First-principles data

When silver aluminum telluride (AgAlTe2) (space group R-3m) is calculated with SevenNet-l3i5 (machine-learned potential), the cell volume V (hexagonal axes) is 303.9 Å³ and the number of formula units Z is 3.